Calculated properties

When SiGe4 (space group R-3m) is calculated with r2SCAN, the conventional cell volume (hexagonal axes) is 666.2 Å³, the number of formula units Z is 6 and the volume per atom is 22.21 Å³.
We ran PET-MAD-S 1.6 (machine-learned potential) on Ag5Al (space group P4/mmm) and found that its unit cell volume (Z = 1) is 101.9 Å³ and its volume per atom is 16.98 Å³.
We ran PBEsol on Fe2Co (space group Fmmm) and found that its unit cell volume is 131.4 Å³ and its number of formula units Z is 4.
We ran r²SCAN+rVV10 on CaMgSn2N4 (space group R-3m) and found that its unit-cell volume (hexagonal axes, 24 atoms) is 289.0 Å³.
When PdAgF4 (space group C2/m) is calculated with PET-OMat-S (machine-learned potential), the cell volume (12 atoms) is 184.0 Å³ and the volume per atom is 15.33 Å³.
We ran PET-OMat-S (machine-learned potential) on In2Al5As5Sb2 (space group R3m) and found that its unit cell volume (hexagonal axes, Z = 3) is 1135 Å³ and its volume per atom is 27.03 Å³.
We ran r2SCAN on TaNb3Au2 (space group Amm2) and found that its unit cell volume is 211.2 Å³ and its number of formula units Z is 2.
When Sc3Cu2Ag3 (space group P-62m) is calculated with SevenNet-l3i5 (machine-learned potential), the unit cell volume (Z = 1) is 149.2 Å³.
When Mo3N (space group R-3c) is calculated with HSE06, the cell volume V (hexagonal axes) is 309.4 Å³, the number of formula units Z is 6 and the volume per atom is 12.89 Å³.
When rock-salt SrSe is calculated with SevenNet-0 (machine-learned potential), the cell volume V is 250.3 Å³, the number of atoms in the cell is 8 and the volume per atom is 31.29 Å³.
When WMo (space group Ama2) is calculated with PBE, the unit-cell volume is 260.0 Å³, the number of formula units Z is 8 and the volume per atom is 16.25 Å³.
We ran r2SCAN on ScTi4N6 (space group Cmcm) and found that its cell volume is 443.1 Å³ and its number of atoms in the cell is 44.
We ran PET-OMat-S (machine-learned potential) on NiPd (space group R-3m) and found that its cell volume (hexagonal axes) is 79.53 Å³ and its number of atoms in the cell is 6.
We ran r2SCAN on SrS2 (space group I4/mmm) and found that its cell volume V (Z = 2) is 160.0 Å³.
When Y6P3TeS2 (space group C2/m) is calculated with r2SCAN, the unit-cell volume is 562.8 Å³, the number of atoms in the cell is 24 and the volume per atom is 23.45 Å³.
When ScGaN2 (space group Cm) is calculated with MACE-MPA-0 (machine-learned potential) (remark: doubtful: it relaxed to a cell whose proportions differ from the given one's by over 8%), the unit-cell volume is 270.8 Å³ and the number of formula units Z is 6.
When Cr2SeS2 (space group C2/m) is calculated with r²SCAN+rVV10, the unit cell volume (Z = 4) is 366.2 Å³ and the volume per atom is 18.31 Å³.
We ran PET-OMat-S (machine-learned potential) on MnFe3PdNi3 (space group P4mm) and found that its unit-cell volume (8 atoms) is 97.14 Å³.
When YUAsTe2 (space group Cmcm) is calculated with r2SCAN, the volume of the unit cell (Z = 4) is 596.4 Å³.
When NaMgMn2Se4 (space group I-4) is calculated with r2SCAN, the cell volume V is 426.6 Å³ and the number of atoms in the cell is 16.
When NiAs-type MnSe is calculated with PBE, the volume of the conventional unit cell is 78.76 Å³, the number of formula units Z is 2 and the volume per atom is 19.69 Å³.
When Ag2CuSnS4 (space group I-4) is calculated with HSE06, the unit-cell volume is 358.5 Å³, the number of formula units Z is 2 and the volume per atom is 22.41 Å³.
We ran HSE06 on Zr2P2TeSe (space group Imm2) and found that its unit cell volume is 241.5 Å³, its number of formula units Z is 2 and its volume per atom is 20.12 Å³.
We ran MACE-MPA-0 (machine-learned potential) on CaMg2Ni2 (space group I4/mmm) and found that its cell volume is 193.9 Å³, its number of formula units Z is 2 and its volume per atom is 19.39 Å³.
When K4SnSiO6 (space group P21/m) is calculated with PBEsol, the unit-cell volume is 378.3 Å³ and the number of formula units Z is 2.
We ran PBEsol on HgAl4Sb4Te (space group Cm) and found that its conventional cell volume (Z = 2) is 604.8 Å³ and its volume per atom is 30.24 Å³.
When Ir is calculated with r²SCAN+D3(BJ), the volume of the conventional unit cell (4 atoms) is 56.26 Å³.
When HfTi7O16 (space group P1) is calculated with PBEsol, the volume of the unit cell (24 atoms) is 262.3 Å³ and the volume per atom is 10.93 Å³.
When MgMn7O8 (space group P-42m) is calculated with r²SCAN+U, the volume of the unit cell is 208.8 Å³ and the number of atoms in the cell is 16.
We ran PBEsol on Ga5P2As3 (space group I-4m2) and found that its conventional cell volume is 432.0 Å³ and its number of formula units Z is 2.
When TlLaMo2O8 (space group I-4) is calculated with r2SCAN, the unit cell volume is 368.6 Å³ and the number of atoms in the cell is 24.
We ran HSE06 on Na2HF (space group P4/mmm) and found that its volume of the conventional unit cell is 52.19 Å³, its number of formula units Z is 1 and its volume per atom is 13.05 Å³.